Simulation summary

formula, space group, method, effective LO phonon energy ħω_LO [meV]
NaAs, P2_12_12_1, DFT (r2SCAN), 17
Hf2N2S, Immm, DFT (r2SCAN), 67
DyCo(CN)6·4H2O, Cmcm, r²SCAN+rVV10 and r²SCAN, 44
cesium sodium hexacyanocobaltate(III), P2_1/c, DFT (r2SCAN), 16
InGa7As8, F-43m, DFT (r2SCAN), 34
MgZn3O4, Pmn21, DFT (r2SCAN), 73
Sn7GeO16, Immm, DFT (r2SCAN), 72